First-principles data

| compound | symmetry | method | remark | result |
|---|---|---|---|---|
| HgGd$_2$O$_4$ | C2/m | r2SCAN+rVV10 | the magnetic order is undecided | magnetic moment 0.00 μB per formula unit |
| V$_2$NbLaSe$_5$ | Cmcm | r2SCAN+rVV10 | - | total magnetic moment 0.00 μB/formula unit |
| In$_3$Ni$_5$ | Cmcm | r²SCAN | - | total magnetic moment per formula unit 0.00 μB |
| Au$_4$Mg$_2$GdCa | P4/mmm | r²SCAN | - | net moment 7.48 μB/formula unit |
| NiSrK$_3$Ge | P4/nmm | r²SCAN | - | total spin moment per formula unit 0.00 μB |
| MgAgAs-type PbAuY | - | r²SCAN | - | net magnetic moment 0.00 μB per formula unit |
| RhMnGdSrO$_6$ | Pc | r2SCAN+U | the magnetic order is undecided | magnetic moment 10.0 μB/formula unit |
| AuAgBr$_2$F$_3$ | P-1 | r²SCAN | - | net moment per formula unit 0.00 μB |